Computed values

formula & symmetry & method & (ρλ)_max (worst transport axis) [×10⁻¹⁶ Ω m²] \\
\hline
Pt$_6$Ca$_2$GeP & Pmmn & r2SCAN meta-GGA & 25.8 \\
TlSm & P4/mmm & r2SCAN meta-GGA & 28.4 \\